{"formula": "YCo3", "sg": "R-3m, rhombohedral", "xc": "DFT-PBE", "cell volume (hexagonal axes) [Å³]": 523.8, "number of formula units Z": 9}
{"formula": "MgLu2In", "sg": "Fm-3m, cubic", "xc": "r2SCAN+rVV10", "unit cell volume [Å³]": 390.8, "number of formula units Z": 4}
{"formula": "Li2Tl2STe3", "sg": "C2, monoclinic", "xc": "optB88-vdW", "unit cell volume [Å³]": 511.9, "number of atoms in the cell": 16}
{"formula": "C15 CaNi2", "sg": "Fd-3m", "xc": "DFT-PBE", "volume of the conventional unit cell (Z = 8) [Å³]": 373.5}